DFT results

## ScNiNS (space group No. 123)
DFT (r2SCAN) results
conventional cell volume: 51.67 Å³
number of atoms in the cell: 4

## zinc blende gallium arsenide
DFT (r2SCAN) results
conventional cell volume: 181.8 Å³
number of formula units Z: 4